Calculated properties

VW3P8 (vanadium tungsten phosphide) in Cm was studied in r2SCAN meta-GGA, where its elastic constant C44 equals 138 GPa, its elastic constant C55 equals 133 GPa, its elastic constant C66 equals 121 GPa, its elastic constant C15 equals 4.6 GPa, its elastic constant C25 equals 2.3 GPa and its elastic constant C35 equals -13.1 GPa.

The (001) surface of Nb4N5 in I4/m (ending in Nb4N5 over Nb4N5) was studied in r2SCAN meta-GGA, where its perpendicular relaxation of the outermost niobium atoms away from the slab's central plane equals -0.13 Å.

MgCr2Sb2P4O16 in P-1 was studied in r2SCAN+U, where its energy above the ground-state hull equals 123 meV atom⁻¹, its D_calc equals 3.66 g/cm³ and its formation energy with SOC equals -2.253 eV per atom.

Within r2SCAN meta-GGA, Ba2CrH7 (barium chromium hydride) in C2/c is found to have an energy above the ground-state hull of 0.0 meV atom⁻¹, a cohesive energy per atom of 2.88 eV per atom and a D_calc of 3.82 g/cm³.

Within HSE06+SOC, holes in K2ZnTe2 in Ibam is found to have an absolute Seebeck coefficient S(T = 300 K) at doping level N = 1e+18 cm⁻³ of 571 μV/K, an absolute Seebeck coefficient S(T = 300 K) at doping level N = 1e+19 cm⁻³ of 374 μV/K, an absolute Seebeck coefficient S(T = 300 K) at doping level N = 1e+20 cm⁻³ of 192 μV/K and an absolute Seebeck coefficient S(T = 300 K) at doping level N = 1e+21 cm⁻³ of 62 μV/K.

Mn2Pd5Pt2 in P-1 was studied in r2SCAN meta-GGA, where its magnitude of the spin contribution to the manganese magnetic moment in the presence of SOC equals 4.07 μ_B.

Within r2SCAN+rVV10 with HSE06 band edges, the cubic HfPdSn(110)/tetragonal InGaP2(112) [zincblende (110)] heterojunction is found to have a valence band offset of the film with respect to the substrate of 0.437 eV and a conduction band offset of the film with respect to the substrate of -0.763 eV.

Within r2SCAN meta-GGA, CsCuIrS3 (cesium copper iridium sulfide) in P21/m is found to have a formation enthalpy of -0.69 eV per atom.